Calculated properties

At the GGA-PBEsol level, cubic BaZrO₃ in Pm-3m shows a unit cell volume of 73.18 Å³ and a number of atoms in the cell of 5.
According to PET-OMat-S (machine-learned potential), PtNi3Ge2Si2 in P4mm has a cell volume (8 atoms) of 106.3 Å³ and a volume per atom of 13.29 Å³.
At the LDA level, GaSiSn₂Bi₂ in Pm shows a volume of the unit cell of 145.5 Å³, a number of atoms in the cell of 6 and a volume per atom of 24.25 Å³.
According to r²SCAN, TiTa₂B₄ in Immm has a volume of the conventional unit cell of 141.3 Å³ and a number of formula units Z of 2.